orthorhombic RhRu2YB2 (#65), (010) surface, top layer YRh, then B and, on the other side, top layer B, then 2 Ru / r2SCAN / mean surface energy: 2.21 J/m² / mean tensile surface stress averaged over directions: 0.7 N/m
cubic GaAgPdMg (#216), (100) surface, top layer PdAg, then MgGa and, on the other side, top layer MgGa, then PdAg / r2SCAN / mean surface energy: 1.25 J/m² / mean tensile surface stress averaged over directions: 1.8 N/m
rhombohedral IrRh3La2 (#166), (01-12) surface, top layer La, then 2 Rh and, on the other side, top layer RhIr, then La / r2SCAN / mean surface energy: 1.74 J/m² / mean tensile surface stress averaged over directions: 1.8 N/m
Mn2Ge (P63/mmc), (0001) surface, ending in MnGe over Mn and, on the other side, ending in Mn over MnGe and Mn / r2SCAN / mean surface energy: 1.25 J/m² / mean tensile surface stress averaged over directions: 0.8 N/m
orthorhombic Sn2ZnBa (#63), (010) surface, top layer half a layer of Ba, then Zn and, on the other side, top layer half a layer of Ba, then Sn / r2SCAN / mean surface energy: 0.83 J/m² / mean tensile surface stress averaged over directions: 0.4 N/m
orthorhombic Al2CuIr (#67), (001) surface, top layer 2 Cu, then Al and, on the other side, top layer Al, then Ir / r2SCAN / mean surface energy: 2.15 J/m² / mean tensile surface stress averaged over directions: 1.2 N/m
TiV3O8 (Cm), (100) surface, ending in O over V and 2 O and, on the other side, ending in O over V / r2SCAN / mean surface energy: 0.90 J/m² / mean tensile surface stress averaged over directions: -0.2 N/m
SnMn3N antiperovskite, (110) surface, top layer 2 Mn, then MnSnN and, on the other side, top layer MnSnN, then 2 Mn / r2SCAN / mean surface energy: 1.27 J/m² / mean tensile surface stress averaged over directions: 1.3 N/m
YMgScSe4 (Imma), (001) surface, ending in half a plane of Mg over 2 Se and, on the other side, ending in half a plane of Mg over Sc2Se4 / r2SCAN+rVV10 / mean surface energy: 0.63 J/m² / mean tensile surface stress averaged over directions: 0.9 N/m
tetragonal Ti2ZrScAs2 (#107), (103) surface, top layer half a layer of As, then Zr and, on the other side, top layer half a layer of As, then Ti, As and Sc / r2SCAN / mean surface energy: 1.84 J/m² / mean tensile surface stress averaged over directions: 1.3 N/m
monoclinic Sn2Cu5Te7 (#5), (100) surface, top layer Te, then Te and, on the other side, top layer Cu, then CuTe / r2SCAN+rVV10 / mean surface energy: 0.60 J/m² / mean tensile surface stress averaged over directions: 0.9 N/m
rhombohedral Zn3PtMg2 (#166), (01-12) surface, top layer 2 Zn, then Mg and, on the other side, top layer Mg, then PtZn / r2SCAN / mean surface energy: 1.28 J/m² / mean tensile surface stress averaged over directions: 1.3 N/m